At the r²SCAN+D4 level, Ga2SiBr6 (P-1) shows a unit cell volume (18 atoms) of 617.8 Å³ and a volume per atom of 34.32 Å³.

According to DFT-PBE, TiGe (F-43m) has a volume of the conventional unit cell (Z = 4) of 199.7 Å³.

According to HSE12s, InLu$_2$La (P4/mmm) has a unit cell volume of 122.2 Å³, a number of atoms in the cell of 4 and a volume per atom of 30.54 Å³.

According to SevenNet-0 (machine-learned potential), TiHfPb$_2$O$_6$ (R3m) has a unit-cell volume (hexagonal axes, 30 atoms) of 409.9 Å³.

At the r²SCAN+rVV10 level, LaBi2 (Cmmm) shows a unit cell volume of 382.3 Å³ and a number of atoms in the cell of 12.

At the DFT (r2SCAN) level, MgGe$_{28}$MoTe$_6$Se$_{24}$ (P1) shows a cell volume V (Z = 1) of 1482 Å³.

At the MACE-MPA-0 (machine-learned potential) level, CdZnMg$_4$O$_6$ (Pm) shows a unit cell volume (Z = 1) of 124.9 Å³.

At the PET-OMat-S (machine-learned potential) level, zinc blende AlP (F$\bar{4}$3m) shows a unit cell volume of 167.2 Å³ and a number of formula units Z of 4.

At the DFT (r2SCAN) level, GaLiSeS (I2$_1$2$_1$2$_1$) shows a unit-cell volume of 345.2 Å³ and a number of atoms in the cell of 16.

According to DFT-PBE, Bi2InGaO6 (R3) has a cell volume V (hexagonal axes) of 428.1 Å³, a number of formula units Z of 3 and a volume per atom of 14.27 Å³.

At the DFT (r2SCAN) level, LuSc2Ge3 (Cmcm) shows a cell volume (Z = 4) of 473.0 Å³.

According to DFT (r2SCAN), Na2TlGe3Cl9 (P3c1) has a unit cell volume of 858.3 Å³ and a number of atoms in the cell of 30.

According to DFT (r2SCAN), Ga$_4$AuPt$_3$ (P4/mmm) has a unit-cell volume (8 atoms) of 123.1 Å³.

According to DFT (r2SCAN), In$_3$Pt$_{12}$Hf (P4/mmm) has a unit cell volume of 258.4 Å³ and a number of formula units Z of 1.

According to DFT-PBEsol, Ba2AuCuAs2 (Amm2) has a volume of the conventional unit cell (12 atoms) of 306.0 Å³.

At the DFT-PBEsol level, ScRbTe$_2$ (P6$_3$/mmc) shows a unit cell volume (8 atoms) of 262.9 Å³ and a volume per atom of 32.86 Å³.

At the DFT (r2SCAN) level, InSrS$_2$Cl (C2/m) shows a unit cell volume of 562.0 Å³ and a number of formula units Z of 4.

According to DFT-PBEsol, Ir$_3$Si$_4$ (R$\bar{3}$m) has a unit cell volume (hexagonal axes, 21 atoms) of 318.1 Å³ and a volume per atom of 15.15 Å³.

At the DFT-PBEsol level, Ni$_2$GeSi (P2$_1$/m) shows a unit cell volume of 99.82 Å³ and a number of formula units Z of 2.

According to DFT (LDA), Pd$_2$B (P6$_3$/mmc) has a cell volume (6 atoms) of 71.27 Å³ and a volume per atom of 11.88 Å³.

At the PET-OMat-S (machine-learned potential) level, Ge2As2S2Te3 (Cm) shows a unit cell volume of 497.4 Å³ and a number of formula units Z of 2.

At the AM05 level, Nb$_2$AsP (Pmc2$_1$) shows a cell volume V (8 atoms) of 133.1 Å³ and a volume per atom of 16.64 Å³.

At the DFT-PBE level, Cd$_2$Pt$_{10}$AsP (I4/mmm) shows a volume of the conventional unit cell (28 atoms) of 460.4 Å³ and a volume per atom of 16.44 Å³.

According to DFT (r2SCAN), BiSnAuPd (P3m1) has a unit cell volume (Z = 1) of 91.44 Å³.